compound	space group	functional	ε′(633 nm)	imaginary part of the relative permittivity at 633 nm
CaHf2ZrN4	Imma	r2SCAN	-4.0	2.8
RhZr₂	Pnma, no. 62	r2SCAN	2.8	20
Ca2Au3P	Pmm2	r2SCAN	0.06	6.5
Ni₆MoTa	Pmm2, no. 25	r2SCAN	7.8	37
SrPt2Ga2	I4/mmm	r2SCAN	-6.8	20
TaTi₃N	C2/m, no. 12	r2SCAN	-1.3	21
Sn₃InMg₂	Cmmm, no. 65	r2SCAN	-30	21
BiCuHf	I4/mmm, no. 139	r2SCAN+rVV10	-4.8	22
Y2Ni3Al	P63/mmc	r2SCAN	-6.3	27
V2Co9Ni	P4/mmm	r2SCAN	-9.6	34
Pt₂PdRu	P4/mmm, no. 123	r2SCAN	-26	28
ordered Mg₀.₇₅Zn₀.₂₅Pd₃	P4/mmm, no. 123	r2SCAN	-5.5	17
CaInB₂O₆	R-3, no. 148	r2SCAN	2.1	1.2
AgGe₂SiP₄	Fmm2, no. 42	r2SCAN	11	8.1
AuPt₂B	R-3m, no. 166	r2SCAN	-2.4	24
RhSbSe	Pmn2₁, no. 31	r2SCAN	20	19
Ga₃NiMg₃	C2/m, no. 12	r2SCAN	-5.7	17
AuAgPd	C2, no. 5	r2SCAN	-6.9	16
Ir₂MgSc	P4/mmm, no. 123	r2SCAN	-1.0	20
Ga₂Zn₂Ca	I4/mmm, no. 139	r2SCAN	-13	17
ZnAuCuPt	Pmmm, no. 47	r2SCAN	-7.5	19
HfYAs₂	R-3m, no. 166	r2SCAN	6.3	7.4
Pd6CuZn	P4/mmm	r2SCAN	-12	18
SnY₄PSe₂	P2/m, no. 10	r2SCAN+rVV10	5.1	8.0
Ba2Ag4GaSn3	P-4m2	r2SCAN	-6.6	9.9
Ni₄Sr₃Sb₄	I-43m, no. 217	r2SCAN	1.6	11
Zn₂Hf₂C	R-3m, no. 166	r2SCAN	-12	31
V2PdPt	Cmmm	r2SCAN	7.4	33
LaPd4In8	I4/mmm	r2SCAN	-5.7	21
AuPd₉Te₂	P4/mmm, no. 123	r2SCAN	-13	28
Ta2MoRh	P4/mmm	r2SCAN	7.6	32
Sn₉La₂Sr	P4/mmm, no. 123	r2SCAN	-22	21